At the PET-OMat-S (machine-learned potential) level, V<sub>5</sub>IrSi<sub>2</sub> [P-4m2, No. 115] shows a conventional cell volume (Z = 1) of 104.4 Å³. According to rVV10, TiAs<sub>2</sub>O<sub>6</sub>Cl<sub>2</sub> [P-3, No. 147] has a unit cell volume of 218.4 Å³ and a number of atoms in the cell of 11.